Simulation summary

At the r2SCAN+D3 level, omeiite (OsAs2) shows a conventional cell volume (6 atoms) of 101.0 Å³.
According to BEEF-vdW, Hf2Al5Ga (space group C222) has a conventional cell volume (16 atoms) of 275.8 Å³.
At the DFT (PBE) level, Li3In2 (space group R-3m) shows a conventional cell volume (hexagonal axes) of 288.6 Å³, a number of atoms in the cell of 15 and a volume per atom of 19.24 Å³.
At the r2SCAN+U level, orthorhombic lanthanum chromite shows a conventional cell volume of 236.0 Å³ and a number of formula units Z of 4.
At the DFT (PBE) level, HfTiO4 (space group Pc) shows a conventional cell volume of 133.1 Å³ and a number of atoms in the cell of 12.
At the r2SCAN+SOC level, Mo4PdSi5 (space group P4/mmm) shows a conventional cell volume of 139.2 Å³ and a number of formula units Z of 1.
According to r2SCAN+rVV10, RuVTe3 (space group P21/m) has a conventional cell volume of 253.8 Å³ and a number of atoms in the cell of 10.
At the DFT (r2SCAN) level, Si3B4 (space group P-1) shows a conventional cell volume of 531.3 Å³ and a number of formula units Z of 6.
At the DFT (r2SCAN) level, KUS3 (space group P63/mmc) shows a conventional cell volume of 600.4 Å³, a number of atoms in the cell of 20 and a volume per atom of 30.02 Å³.
According to DFT (r2SCAN), KHSO3 (space group P-1) has a conventional cell volume (12 atoms) of 161.4 Å³.
According to CAM-B3LYP, HfZr2SiO8 (space group I-42m) has a conventional cell volume (Z = 2) of 256.4 Å³.
According to DFT (PBE), GeZrO4 (space group P-4m2) has a conventional cell volume of 66.16 Å³, a number of atoms in the cell of 6 and a volume per atom of 11.03 Å³.
According to r2SCAN+rVV10, Ni2TiTe3 (space group P21/m) has a conventional cell volume (12 atoms) of 270.6 Å³ and a volume per atom of 22.55 Å³.
According to PET-OMAD-S (machine-learned potential), GeSn3 (space group P2/m) has a conventional cell volume of 253.3 Å³, a number of formula units Z of 2 and a volume per atom of 31.66 Å³.
At the DFT (PBEsol) level, LiAsSe2 (space group C2/m) shows a conventional cell volume of 327.4 Å³, a number of formula units Z of 4 and a volume per atom of 20.46 Å³.
According to DFT (LDA), chalcopyrite LGSe has a conventional cell volume (Z = 4) of 357.1 Å³ and a volume per atom of 22.32 Å³.
According to DFT (r2SCAN), In2GaPAs2 (space group I-4m2) has a conventional cell volume of 307.2 Å³, a number of formula units Z of 2 and a volume per atom of 25.60 Å³.
At the DFT (PBEsol) level, Zr2Ti2Si3GeTe4 (space group Pm) shows a conventional cell volume of 477.1 Å³ and a number of atoms in the cell of 24.
According to DFT (PBEsol), Ba2MgAl2As4 (space group C2/m) has a conventional cell volume (18 atoms) of 448.7 Å³.
According to DFT (PBE), Ga3As2Sb (space group I-4m2) has a conventional cell volume (Z = 2) of 310.0 Å³.
At the PET-OMAD-S (machine-learned potential) level, BaIrRh2In4 (space group R-3m) shows a conventional cell volume (hexagonal axes, 24 atoms) of 527.7 Å³ and a volume per atom of 21.99 Å³.
At the DFT (r2SCAN) level, Zn4GeSiO8 (space group I-4) shows a conventional cell volume of 328.8 Å³ and a number of atoms in the cell of 28.
At the r2SCAN+rVV10 level, WAg2Ni (space group P4/mmm) shows a conventional cell volume of 60.47 Å³ and a number of atoms in the cell of 4.
At the PBE+D3(BJ) level, WMoSe4 (space group P-6m2) shows a conventional cell volume of 118.8 Å³ and a number of formula units Z of 1.
At the PET-OMat-S (machine-learned potential) level, LiAuCuAl (space group F-43m) shows a conventional cell volume (16 atoms) of 226.2 Å³ and a volume per atom of 14.14 Å³.
According to DFT (PBEsol), NiCu2 (space group Fm-3m) has a conventional cell volume of 156.9 Å³, a number of atoms in the cell of 12 and a volume per atom of 13.07 Å³.
According to r2SCAN+rVV10, TaMn2S6 (space group C2/m) has a conventional cell volume of 334.2 Å³ and a number of formula units Z of 2.
According to SevenNet-l3i5+D3(BJ) (machine-learned potential), NaCa2Ta3O10 (space group P4/mmm) has a conventional cell volume of 228.8 Å³ and a number of atoms in the cell of 16.
At the optB86b-vdW level, YGeTe3 (space group R-3) shows a conventional cell volume (hexagonal axes) of 993.0 Å³ and a number of formula units Z of 6.
According to r2SCAN50, Sr3CoC3P2N (space group Pm) has a conventional cell volume of 417.4 Å³ and a number of formula units Z of 2.
According to DFT (PBEsol), In2AlP2Sb (space group P-3m1) has a conventional cell volume (Z = 1) of 126.6 Å³ and a volume per atom of 21.11 Å³.
At the r2SCAN+rVV10 level, Hf3Sn2S5Se5 (space group P3m1) shows a conventional cell volume (Z = 1) of 362.3 Å³.